{"compound": "Li₂SrNbF₈", "space_group": "No. 82", "method": "r2SCAN meta-GGA", "energy above the hull (EAH) [meV atom⁻¹]": 6, "E_coh per atom [eV/atom]": 5.04, "mass density [g/cm³]": 4.00}
{"compound": "MgFeTi₄O₁₀", "space_group": "No. 38", "method": "r²SCAN+U", "energy above the hull (EAH) [meV atom⁻¹]": 1, "mass density [g/cm³]": 3.89, "measured": "Mg0.5Fe0.5Ti2O5 (alloy, pseudobrookite, Cmcm): density = 3.904 g/cm³ (X-ray)"}
{"compound": "BaCoUS₃", "space_group": "No. 63", "method": "r2SCAN meta-GGA", "energy above the hull (EAH) [meV atom⁻¹]": 79, "E_coh per atom [eV/atom]": 5.21, "mass density [g/cm³]": 6.35, "formation energy per atom including spin-orbit coupling [eV/atom]": -1.693}
{"compound": "LaScTe₃", "space_group": "No. 62", "method": "r²SCAN+rVV10", "energy above the hull (EAH) [meV atom⁻¹]": 2, "E_coh per atom [eV/atom]": 4.86, "mass density [g/cm³]": 5.97, "formation energy per atom including spin-orbit coupling [eV/atom]": -1.663}
{"compound": "NdTmS₃", "space_group": "No. 11", "method": "r2SCAN meta-GGA", "remark": "4f levels left out", "energy above the hull (EAH) [meV atom⁻¹]": 8, "mass density [g/cm³]": 5.99}
{"compound": "BaUTeO₆", "space_group": "No. 163", "method": "r2SCAN meta-GGA", "energy above the hull (EAH) [meV atom⁻¹]": 148, "E_coh per atom [eV/atom]": 5.49, "mass density [g/cm³]": 6.20, "formation energy per atom including spin-orbit coupling [eV/atom]": -2.529}
{"compound": "Li₄CrTi₃S₈", "space_group": "No. 8", "method": "r2SCAN meta-GGA", "energy above the hull (EAH) [meV atom⁻¹]": 18, "E_coh per atom [eV/atom]": 4.50, "mass density [g/cm³]": 3.08}
{"compound": "C26H18Cl2N2Pd", "space_group": "P-1", "method": "r²SCAN+rVV10", "energy above the hull (EAH) [meV atom⁻¹]": 202, "E_coh per atom [eV/atom]": 5.33, "mass density [g/cm³]": 1.67}
{"compound": "LiSr₃Bi₂H", "space_group": "No. 62", "method": "r²SCAN+rVV10", "energy above the hull (EAH) [meV atom⁻¹]": 0.0, "E_coh per atom [eV/atom]": 3.14, "mass density [g/cm³]": 5.67, "formation energy per atom including spin-orbit coupling [eV/atom]": -1.000}
{"compound": "Lu₂GeO₅", "space_group": "No. 14", "method": "r2SCAN meta-GGA", "energy above the hull (EAH) [meV atom⁻¹]": 13, "E_coh per atom [eV/atom]": 6.49, "mass density [g/cm³]": 8.14}
{"compound": "Ag3WCl8", "space_group": "C222", "method": "r²SCAN+U+rVV10", "energy above the hull (EAH) [meV atom⁻¹]": 55, "mass density [g/cm³]": 4.33}
{"compound": "Cd₅(BO₃)₃F", "space_group": "No. 8", "method": "r2SCAN meta-GGA", "energy above the hull (EAH) [meV atom⁻¹]": 1, "E_coh per atom [eV/atom]": 4.77, "mass density [g/cm³]": 5.82}
{"compound": "Ba₂LaBiO₆", "space_group": "No. 201", "method": "r2SCAN meta-GGA", "energy above the hull (EAH) [meV atom⁻¹]": 13, "E_coh per atom [eV/atom]": 5.32, "mass density [g/cm³]": 6.96, "formation energy per atom including spin-orbit coupling [eV/atom]": -2.540}
{"compound": "NaTlHfCl6", "space_group": "P-31c", "method": "r²SCAN+rVV10", "energy above the hull (EAH) [meV atom⁻¹]": 38, "E_coh per atom [eV/atom]": 3.98, "mass density [g/cm³]": 3.87, "formation energy per atom including spin-orbit coupling [eV/atom]": -1.956}
{"compound": "Ac₃InO₆", "space_group": "No. 36", "method": "r2SCAN meta-GGA", "energy above the hull (EAH) [meV atom⁻¹]": 30, "E_coh per atom [eV/atom]": 6.17, "mass density [g/cm³]": 8.17, "formation energy per atom including spin-orbit coupling [eV/atom]": -3.162}
{"compound": "Na₂(IO₃)(OH)", "space_group": "No. 31", "method": "r2SCAN meta-GGA", "energy above the hull (EAH) [meV atom⁻¹]": 40, "E_coh per atom [eV/atom]": 3.27, "mass density [g/cm³]": 3.71, "formation energy per atom including spin-orbit coupling [eV/atom]": -1.127}